* Ho7FeNi8Sb8 (F-43m): DFT (r2SCAN) volume of the conventional unit cell 1952 Å³, number of formula units Z 4
* cadmium(II) selenide (Fm-3m): OFR2 volume of the conventional unit cell (Z = 4) 179.5 Å³, volume per atom 22.43 Å³